Co₂ScTi₄Y [P-1], 2 + 2 superlattice by r2SCAN → average distance from Y to its 2 nearest neighbors 2.765 Å